First-principles data

Task: estimate the DFT-PBE result for Na3CaYSe4 [No. 215].
Answer: unit cell volume (Z = 1) 282.2 Å³

Task: estimate the DFT (r2SCAN) result for PdPt2In6 [P-3m1].
Answer: unit cell volume (9 atoms) 196.7 Å³ and volume per atom 21.85 Å³